DFT results

Calculations on Ba6Bi3O2 [I4/mmm] with r2SCAN+rVV10 yield an average Bader volume of Ba of 29.6 Å3, an average Bader volume of Bi of 61.2 Å3 and an average Bader volume of O of 18.9 Å3.
Calculations on monoclinic Mg₂Cd₂Te₃Se [C2] with r2SCAN+rVV10 yield a mean Mg on-site force constant of 85 N/m, a mean Cd on-site force constant of 79 N/m, a mean Te on-site force constant of 102 N/m and a mean Se on-site force constant of 106 N/m.
With r2SCAN with HSE06 band edges, we obtain for an oxygen vacancy in trigonal BaGeTeO₆ [P312] (remark: further charges may be stable) a (2+/+) level relative to the valence band maximum of 2.30 eV, a (2+/+) level's depth below the conduction band minimum of 2.73 eV, a (+/0) level relative to the valence band maximum of 2.40 eV and a (+/0) level's depth below the conduction band minimum of 2.63 eV.
With DFT-r2SCAN, we obtain for BaPdH4 [Cmcm] an absorptive part of the interband relative permittivity at 0.5 eV of 16, an absorptive part of the interband relative permittivity at 0.75 eV of 12, an absorptive part of the interband relative permittivity at 1 eV of 11, an absorptive part of the interband relative permittivity at 1.25 eV of 9.7, an absorptive part of the interband relative permittivity at 1.5 eV of 6.9 and an absorptive part of the interband relative permittivity at 2 eV of 2.8.
With r2SCAN shifted to the HSE06 gap, we obtain for monoclinic Zn₃Ta₂O₈ [C2/c] an absorption threshold for vertical transitions at α = 1 μm⁻¹ of 5.62 eV, a calculated absorption threshold measured from the band-gap energy of 0.15 eV, an absorption threshold for vertical transitions at α = 10 μm⁻¹ of 5.82 eV, a direct optical absorption coefficient α at λ = 589 nm of 0.00 per μm and an ideal solar cell efficiency η (thickness L = 0.5 μm, direct absorption) of 0.0 %.
With PBEsol+DMFT, we obtain for orthorhombic AgCu₂MnSe₄ [Aem2] a maximum dynamically screened moment of a d shell in the paramagnetic state of 3.668 Bohr magnetons and a largest equal-time local magnetic moment of any d shell of 3.864 Bohr magnetons.
Calculations on tetragonal Hf₄GaPb [I422] (on the lattice of Hf4AlPb) with DFT-PBEsol yield a lowest zone-center optical phonon frequency (negative if imaginary) of 46.19 cm-1.
With r2SCAN+rVV10, we obtain for orthorhombic CsGd₂Ag₃Se₅ [Cmcm] (at 300 K) a median heat-carrier MFP of 31 nm, a median group velocity of heat-carrying phonons of 1.6 km/s and a median lifetime of heat-carrying phonons of 14 ps.
Calculations on tetragonal PdPt₂Cu₅ [I4/mmm] with DFT-r2SCAN yield a CIELAB lightness L* of 84, an a* value of 0.00, a CIE b* of 7 and a C* value in CIELAB color space of 7.
Calculations on orthorhombic MnFe₄Pt₃ [Pmm2] (on the lattice of MnFe4Ni3) with DFT-PBEsol (remark: doubtful) yield a magnetic moment of 0.3 μB per atom.
Calculations on rhombohedral KNbO₃ [R3m] with r2SCAN+rVV10 (remark: no self-trapped carrier was found) yield an electron self-trapping energy of 0.00 eV.
Calculations on tetragonal ordered Ba₀.₅Sr₀.₅F₂ [P4/mmm] with DFT-r2SCAN yield a F_vib(50 K) of 36 meV/atom, a F_vib(100 K) of 33 meV/atom, a F_vib(200 K) of 18 meV/atom, a F_vib(298 K) of -8 meV/atom, a F_vib(600 K) of -130 meV/atom and a F_vib(1000 K) of -350 meV/atom.